{"compound": "HfTiMo2", "space_group": "Fm-3m", "method": "SevenNet-0 (machine-learned potential)", "unit-cell volume [Å³]": 276.9, "number of formula units Z": 4}
{"compound": "Rh7Cd", "space_group": "Fm-3m", "method": "AM05", "unit-cell volume [Å³]": 448.9, "number of atoms in the cell": 32, "volume per atom [Å³]": 14.03}
{"compound": "cuprite-type Ag2O", "method": "r2SCAN meta-GGA", "unit-cell volume [Å³]": 107.5, "number of atoms in the cell": 6}
{"compound": "SrAl2SnO6", "space_group": "R32", "method": "SevenNet-0 (machine-learned potential)", "unit-cell volume (hexagonal axes, 30 atoms) [Å³]": 321.5}
{"compound": "Ti2CoCuAl4", "space_group": "R-3m", "method": "r2SCAN meta-GGA", "unit-cell volume (hexagonal axes) [Å³]": 336.9, "number of atoms in the cell": 24}
{"compound": "CoO", "space_group": "I-4m2", "method": "DFT (PBE)", "unit-cell volume [Å³]": 45.24, "number of formula units Z": 2}
{"compound": "FeRhO3", "space_group": "P6_3/mmc", "method": "PBE0", "unit-cell volume (Z = 2) [Å³]": 105.5, "volume per atom [Å³]": 10.55}
{"compound": "HfZr2Ta3N6", "space_group": "Pmm2", "method": "DFT (PBE)", "unit-cell volume [Å³]": 136.2, "number of atoms in the cell": 12}
{"compound": "BaCa2RuO5", "space_group": "Immm", "method": "r2SCAN meta-GGA", "unit-cell volume (18 atoms) [Å³]": 250.0, "volume per atom [Å³]": 13.89}
{"compound": "NbW2CrP2", "space_group": "P4mm", "method": "PET-OMat-S (machine-learned potential)", "unit-cell volume (Z = 1) [Å³]": 87.17}
{"compound": "CsCl-type PbS", "method": "r2SCAN meta-GGA", "unit-cell volume (Z = 1) [Å³]": 48.09, "volume per atom [Å³]": 24.05}
{"compound": "ScIn2AlN4", "space_group": "R-3m", "method": "r2SCAN meta-GGA", "unit-cell volume (hexagonal axes) [Å³]": 270.8, "number of formula units Z": 3}